{"formula": "Ga3AsSb2", "sg": "Imm2, No. 44", "xc": "PBE", "cell volume (Z = 2) [Å³]": 333.5}
{"formula": "Ni2MnTaO6", "sg": "R3, No. 146", "xc": "r2SCAN", "cell volume (hexagonal axes) [Å³]": 309.1, "number of formula units Z": 3}
{"formula": "Al2PSb", "sg": "R3m, No. 160", "xc": "revTPSS", "cell volume (hexagonal axes) [Å³]": 297.1, "number of formula units Z": 3}
{"formula": "AgAl5", "sg": "P2/m, No. 10", "xc": "PBEsol", "cell volume (Z = 1) [Å³]": 97.66}